DFT results

N3 V1 Zn2 (space group Cmc2<sub>1</sub>) | r2SCAN meta-GGA | Raman shift Δν̃ of the most intense peak 835 cm-1 | area fraction of the most intense Raman line in per cent 46 | absolute Raman efficiency of the dominant peak 2500 ×10⁻⁹ per cm per sr | total Raman scattering efficiency S 5500 ×10⁻⁹ per cm per sr | directionally averaged high-frequency permittivity 8.07
Sc4SiSe3 (space group I4/mmm) | r2SCAN meta-GGA | one-dimensional rms displacement of Sc atoms at 298 K 0.087 Å | one-dimensional rms displacement of Si atoms at 298 K 0.077 Å | one-dimensional rms displacement of Se atoms at 298 K 0.078 Å